Calculated properties

[r2SCAN] beta-molybdenum disilicide (P6_222, no. 180): electron-phonon coupling λ with 0.1 holes per atom in r2SCAN = 0.26, logarithmic mean energy of the phonons that couple with 0.1 holes per atom in r2SCAN = 30.1 meV, superconducting temperature by anisotropic theory with 0.1 holes per atom in r2SCAN = 0.0 K, superconducting temperature with 0.1 holes per atom in r2SCAN = 0.0 K
[r2SCAN] ordered Sn0.25Ge0.75Te (R3m, no. 160): electron-phonon coupling λ with 0.1 holes per atom in r2SCAN = 0.46, logarithmic mean energy of the phonons that couple with 0.1 holes per atom in r2SCAN = 8.1 meV, superconducting temperature by anisotropic theory with 0.1 holes per atom in r2SCAN = 0.9 K, superconducting temperature with 0.1 holes per atom in r2SCAN = 0.7 K